Calculated properties

Compound; Space group; Functional; Remark; Electronic heat conductivity λ_e at room temperature by the Wiedemann–Franz–Lorenz law [W/m·K]; Bulk/shear modulus ratio; Speed of longitudinal sound waves [km s⁻¹]; S-wave velocity V_S [km s⁻¹]; Debye sound velocity v_D [km s⁻¹]; Debye temp. [K]; Theoretical minimum κ_L [W/m·K]
CaLaAuZn; F-43m, #216; DFT (r2SCAN); metallic, and in good metals electrons carry most of the heat; 21; 2.44; 3.46; 1.78; 1.99; 202; 0.45